First-principles data

Formula  Space group  Method  Heat of formation [eV atom⁻¹]  experiment
monoclinic Rh6Zr5Hf  No. 12  DFT-r2SCAN  -0.9  -
PtGeSe  P213  DFT-r2SCAN  -0.6  -
tetragonal magnesium arsenide  No. 137  DFT-r2SCAN  -0.8  Mg3As2 (cubic, Ia-3): formation enthalpy -421 kJ/mol, or -0.873 eV/atom
trigonal Zr2PtS3Se3  No. 156  SCAN+rVV10  -1.3  -
hexagonal BiInMnHf6  No. 174  MACE-MPA-0 (machine-learned potential)  -0.2  -
PbBiO2Cl  Cmcm  rev-vdW-DF2  -1.4  -
rhombohedral Fe6Ta5Hf2  No. 166  DFT-r2SCAN  -0.1  -
monoclinic Sn3S5Se  No. 8  rVV10  -0.5  -